Calculated properties

r2SCAN predicts that ScZrInGa (P4mm, no. 99) has a logarithmic derivative of the magnetic moment with respect to volume of 1.69 and a bulk modulus of elasticity of 89.1 GPa.